| Compound | Theory | Remark | ΔV_th [V] | Δt (thickness added to the stack) [Å] | E_form per cation w.r.t. crystalline oxide [eV] |
|---|---|---|---|---|---|
| amorphous SiO2/HfO2 interface modified by an oxide layer of 75 at.% C and 25 at.% Al on a cation basis | r2SCAN meta-GGA | a learned potential made the glass | -0.354 | 3.41 | 0.011 |
| amorphous SiO2/largely crystalline HfO2 with a layer of B-Li oxide containing 75% B and 25% Li | r2SCAN meta-GGA | a learned potential made the glass | -0.619 | 1.852 | -0.177 |